DFT results

Calculations on Cs5PuO6 [C2/m] with r2SCAN+U yield a sizes of spin moments (with spin-orbit coupling, Pu) of 1.18 μB and a net spin moment (with spin-orbit coupling) of 0.97 μB per formula unit. With r2SCAN+rVV10, we obtain for Na3CmI6 [C2] a net moment of 7 μB per formula unit and a magnetisation of 0.21 T. Calculations on Sn3Y5 [I4/mcm] with DFT (r2SCAN) yield a magnetisation of 0.18 T and a spin polarisation at Fermi level of 37 %. With r2SCAN + SOC, we obtain for OSeZn2 [I-42d] (remark: The undoped crystal's own electrons and holes change the coefficient by 10 μV/K or more up to 10¹⁸ per cm³ at 900 K, and the second set's often at heavier doping and lower temperature too. Those values hang on the gap, and on giving electrons and holes the same relaxation time. r2SCAN usually makes a gap too narrow. HSE06 gives these bands a gap of 1.80 eV) a undoped conductivity over relaxation time (900 K) of 0.012 ×10¹⁸ per Ω m s. Calculations on Hg3Mg3S4Se2 [P3m1] with DFT (PBEsol) yield a lowest optical phonon at the zone centre (negative if imaginary) of 18.05 cm⁻¹. With r2SCAN+rVV10, we obtain for tetragonal InGaP2(100) [zincblende (110)] on top of cubic SrZrO3(100), lattice match 3 a work of separation of 0.964 J/m², a shortest distance across of 2.22 Å and an interface dipole of 1.83 eV. With DFT (r2SCAN), we obtain for Al4Ba3Zn2 [C2/m] a formation energy of -0.25 eV/atom. With r2SCAN+rVV10, we obtain for AsCsMg4P2 [P4/mmm] an energy above hull of 18 meV/atom, a cohesive energy of 3.09 eV/atom and a density of 2.99 g/cm³.